DFT results

We ran CHGNet 0.3.0 (machine-learned potential) on KLaS2 (R-3m, No. 166) and found that its volume of the unit cell (hexagonal axes, 12 atoms) is 353.5 Å³ and its volume per atom is 29.46 Å³. We ran BEEF-vdW on Nb3Au (Pm-3n) and found that its volume of the unit cell (Z = 2) is 144.4 Å³. We ran LDA on ZnAl2S4 (Fd-3m, No. 227) and found that its volume of the unit cell (56 atoms) is 987.5 Å³. When WMo3 (Cmmm, No. 65) is calculated with PBEsol, the volume of the unit cell is 123.7 Å³ and the number of formula units Z is 2. When bcc Ru is calculated with LDA, the volume of the unit cell is 26.90 Å³ and the number of atoms in the cell is 2. We ran r2SCAN+SOC on Pb3ZnS4 (P4/mmm, No. 123) and found that its volume of the unit cell (Z = 1) is 197.0 Å³ and its volume per atom is 24.63 Å³. We ran vdW-DF on HfZr2TiS8 (Amm2, No. 38) (remark: doubtful: it relaxed to a cell whose proportions differ from the given one's by over 8%) and found that its volume of the unit cell (24 atoms) is 601.2 Å³. When Zn4SnSiO8 (I-4) is calculated with PBEsol, the volume of the unit cell (28 atoms) is 344.7 Å³. We ran r2SCAN on SrCuScF6 (P-1, No. 2) and found that its volume of the unit cell is 718.7 Å³ and its number of atoms in the cell is 54. We ran PET-MAD-S 1.6 (machine-learned potential) on normal spinel MgAl2O4 and found that its volume of the unit cell (56 atoms) is 526.9 Å³. When Mg2Sc2Pt3 (R-3m, No. 166) is calculated with r2SCAN, the volume of the unit cell (hexagonal axes, 21 atoms) is 389.5 Å³. We ran r2SCAN+U on CaMn2PuO6 (Cm) and found that its volume of the unit cell (Z = 2) is 224.4 Å³. When La12Ni6Cd (Im-3, No. 204) is calculated with r2SCAN, the volume of the unit cell is 1064 Å³ and the number of formula units Z is 2. We ran r2SCAN on Rb2NaGaF6 (Fm-3m) and found that its volume of the unit cell (40 atoms) is 588.0 Å³. When Cs3KRb2Au3Cl3 (Cm) is calculated with r2SCAN+D3(BJ), the volume of the unit cell (Z = 2) is 958.8 Å³. We ran SOGGA11 on CoIrPt2Si2 (P-4m2) and found that its volume of the unit cell (Z = 1) is 83.96 Å³. When AgAuSe (Fddd) is calculated with PET-OMAD-S (machine-learned potential), the volume of the unit cell (Z = 16) is 1053 Å³ and the volume per atom is 21.93 Å³. When Hg2Pb5S4Se3 (R3m, No. 160) is calculated with HSE06, the volume of the unit cell (hexagonal axes, Z = 3) is 1106 Å³ and the volume per atom is 26.32 Å³. When Li3TlTe2Se (P4/mmm) is calculated with r2SCAN, the volume of the unit cell (7 atoms) is 201.4 Å³. We ran PBEsol on ErNi4Ag (F-43m, No. 216) and found that its volume of the unit cell is 322.4 Å³ and its number of formula units Z is 4. When BaNi3O6 (Cmcm, No. 63) is calculated with r2SCAN+U, the volume of the unit cell (40 atoms) is 520.8 Å³. When TiRu6Ga5 (Cmmm, No. 65) is calculated with r2SCAN, the volume of the unit cell (Z = 2) is 326.6 Å³. When Ag2Cr3TaS8 (R-3m, No. 166) is calculated with r2SCAN, the volume of the unit cell (hexagonal axes, Z = 3) is 810.6 Å³. We ran r2SCAN on Sr2RhHfO6 (P21/c) and found that its volume of the unit cell (20 atoms) is 256.4 Å³. When Hf2S3Se (P3m1, No. 156) is calculated with MACE-MPA-0+D3(BJ) (machine-learned potential), the volume of the unit cell is 133.9 Å³ and the number of formula units Z is 1. When Rb3Ge2Br7 (P2_1/c, No. 14) is calculated with r2SCAN+rVV10, the volume of the unit cell (48 atoms) is 1614 Å³. When FeCoPt2 (I4/mmm, No. 139) is calculated with r2SCAN, the volume of the unit cell (Z = 2) is 109.3 Å³. We ran r2SCAN+SOC on Ta2MoN3 (P-62m) and found that its volume of the unit cell (6 atoms) is 67.01 Å³. When Ba9Sr40Zn26 (P2/m) is calculated with PBEsol, the volume of the unit cell (75 atoms) is 2922 Å³. When ZrPt2Mg (P4_2/mmc, No. 131) is calculated with r2SCAN, the volume of the unit cell (Z = 4) is 278.9 Å³. When CsPdScCl6 (P312, No. 149) is calculated with r2SCAN+rVV10, the volume of the unit cell is 281.9 Å³ and the number of atoms in the cell is 9. We ran r2SCAN on LiGa3P2Se2 (Fmm2, No. 42) and found that its volume of the unit cell (Z = 4) is 695.0 Å³ and its volume per atom is 21.72 Å³.